Simulation summary

optB88-vdW run on Ge3Si2 (R-3m, No. 166) finished: volume of the unit cell (hexagonal axes) = 677.7 Å³, number of formula units Z = 6, volume per atom = 22.59 Å³
PBE+U run on BaSr3Cr4O12 (P1, No. 1) finished: unit cell volume = 238.0 Å³, number of atoms in the cell = 20
HSE06+D3 run on rhombohedral LaOF (R-3m) finished: unit cell volume (hexagonal axes) = 278.6 Å³, number of atoms in the cell = 18
MACE-MPA-0 (machine-learned potential) run on BaCuZn2 (R-3m) finished: cell volume V (hexagonal axes, Z = 3) = 295.6 Å³, volume per atom = 24.64 Å³
BEEF-vdW run on Zr3V2Zn (P4/mmm, No. 123) (remark: not the ground state; doubtful) finished: cell volume (6 atoms) = 111.1 Å³
r2SCAN run on Pb2Sn2TeS3 (P4/mmm, No. 123) finished: cell volume V (8 atoms) = 223.4 Å³
r2SCANh run on cubic BaZrO3 (Pm-3m) finished: unit cell volume = 73.90 Å³, number of atoms in the cell = 5
MACE-MPA-0 (machine-learned potential) run on In5Zn (Cmmm, No. 65) (remark: doubtful: it relaxed to a cell whose proportions differ from the given one's by over 8%) finished: unit cell volume (Z = 2) = 304.1 Å³
r2SCAN run on Li4MoO5 (I4, No. 79) finished: volume of the conventional unit cell (20 atoms) = 177.0 Å³, volume per atom = 8.850 Å³
r2SCAN run on AcTaO4 (C2/c) finished: unit cell volume (Z = 4) = 356.2 Å³
optB88-vdW run on B2 ScAl finished: unit cell volume (2 atoms) = 38.37 Å³, volume per atom = 19.18 Å³
r2SCAN run on KAs4O6I (P6/mmm, No. 191) finished: unit cell volume = 225.0 Å³, number of atoms in the cell = 12, volume per atom = 18.75 Å³